| Compound | Symmetry | Functional | Result |
|---|---|---|---|
| P1 Sn5 Te4 | Imm2 | r²SCAN+rVV10 | width of hyperbolic range 0.00 eV; mean interband ε2 from 800 to 2500 nm 19 |
| B4 Ba1 O7 | Pmn2$_1$ | r2SCAN | strongest Raman line 259 cm-1; strongest Raman line percent of area 14; strongest Raman line efficiency 5.7 ×10⁻⁹ per cm per sr; total Raman efficiency 40 ×10⁻⁹ per cm per sr; mean electronic permittivity 3.16 |
| Ca3MnAl3Si2 | P-62m | r²SCAN + spin-orbit coupling | magnetic anisotropy constant -0.079 MJ/m³; magnetic anisotropy energy -0.091 meV per magnetic atom; spin magnetisation 0.23 T |
| Ir1 Lu1 O6 Ra2 | Fm$\bar{3}$m | r2SCAN | reflectance (450 nm) 19 %; reflectance (550 nm) 21 %; reflectance (633 nm) 19 %; reflectance (650 nm) 19 % |
| Al1 Ni6 Si1 | P4/mmm | r2SCAN | plasma frequency 2.86 eV; rms Fermi velocity 2.17 ×10⁵ m/s; resistivity times mean free path 15.5 ×10⁻¹⁶ Ω m²; lowest plasma frequency 2.81 eV; highest plasma frequency 2.89 eV; resistivity times mean free path along best axis 15.3 ×10⁻¹⁶ Ω m² |
| NpH3CPO5 | P-1 | r²SCAN+rVV10 | shear modulus 16.2 GPa; Young's modulus 40.6 GPa; Poisson ratio 0.25; density 4.21 g/cm³; hydrostatic bulk modulus 7.7 GPa; universal anisotropy index 17 |
| Au3 Ga1 In1 Sn1 | P2$_1$/m | r2SCAN | unscreened plasma energy of free electrons 6.43 eV; least unscreened plasma energy over polarisations 6.08 eV; lowest plasmon 11.16 eV; plasmonic quality −ε1/ε2 at 633 nm 1.2; sunlight absorbed by an opaque piece 19 %; daylight through a 10 nm film 17 % |
| Ti3NbIn | Cmcm | r²SCAN + spin-orbit coupling | magnetic anisotropy energy 0.024 meV per magnetic atom; spin magnetisation 0.24 T |